amorphous Hf52Al35Ti13 oxide | r2SCAN+rVV10 (remark: a learned potential made the glass) | phonon entropy at 300 K 2.10 k_B per atom | ZPVE 76.2 meV/atom